Computed values

Compound & System & Functional & Remark & Result \\
\hline
Hf2Si2N2O5 glass & C substitutional on N (CN) & HSE & this method missed its lab check in oxides; a learned potential made the glass; only 2 of 6 sites gave a value & trap level σ over sites (vertical transition +1 → 0, energies from E_v) 1.44 eV \\
amorphous TeO2 & Ti on Te's site & HSE & this method missed its lab check; a learned potential made the glass & trap level σ over sites (vertical transition -1 → 0, energies from E_v) 0.16 eV \\
SrTiO3 glass & Nb substitutional on Ti (NbTi) & HSE & this method missed its lab check; a learned potential made the glass & trap level σ over sites (vertical transition 0 → +1, energies from E_v) 0.15 eV \\
Nb2O5 glass & O vacancy defect (VO) & HSE & this method missed its lab check; a learned potential made the glass; only 2 of 6 sites gave a value & trap level σ over sites (vertical transition 0 → +1, energies from E_v) 0.22 eV \\
InGaZnO4 glass & Ag substitutional on In (AgIn) & HSE & this method missed its lab check; a learned potential made the glass & trap level σ over sites (vertical transition +1 → 0, energies from E_v) 0.46 eV; trap level σ over sites (vertical transition -1 → 0, energies from E_v) 0.33 eV; trap level σ over sites (vertical transition -2 → -1, energies from E_v) 0.13 eV \\
La2Si2O7 glass & Y substitutional on La (YLa) & HSE & this method missed its lab check; a learned potential made the glass; only 2 of 6 sites gave a value & trap level σ over sites (vertical transition +1 → 0, energies from E_v) 0.08 eV; trap level σ over sites (vertical transition -1 → 0, energies from E_v) 0.34 eV \\
ZrO2 glass & As substitutional on O (AsO) & HSE & this method missed its lab check; a learned potential made the glass; only 3 of 6 sites gave a value & trap level σ over sites (vertical transition +1 → 0, energies from E_v) 0.07 eV \\
Si4N2O5 glass & Pt substitutional on Si (PtSi) & HSE & this method missed its lab check in oxides; a learned potential made the glass; HSE06 spreads holes too much in silica; only 3 of 6 sites gave a value & trap level σ over sites (vertical transition +1 → 0, energies from E_v) 0.75 eV; trap level σ over sites (vertical transition -1 → 0, energies from E_v) 0.56 eV \\
La2Hf2O7 glass & B substitutional on Hf (BHf) & HSE & this method missed its lab check; a learned potential made the glass; only 3 of 6 sites gave a value & trap level σ over sites (vertical transition 0 → -1, energies from E_v) 0.10 eV \\
ZnSnO3 glass & Ti substitutional on Sn (TiSn) & HSE & this method missed its lab check; a learned potential made the glass; only 2 of 6 sites gave a value & trap level σ over sites (vertical transition -1 → 0, energies from E_v) 0.13 eV \\
amorphous LaAlO3 & Ta on La's site & HSE & this method missed its lab check; a learned potential made the glass; only 3 of 6 sites gave a value & trap level σ over sites (vertical transition +2 → +1, energies from E_v) 0.21 eV; trap level σ over sites (vertical transition +1 → 0, energies from E_v) 0.26 eV \\
Si3N4 glass & Na substitutional on Si (NaSi) & HSE & this method missed its lab check in oxides; a learned potential made the glass & trap level σ over sites (vertical transition -2 → -3, energies from E_v) 0.53 eV; trap level σ over sites (vertical transition -3 → -2, energies from E_v) 0.45 eV \\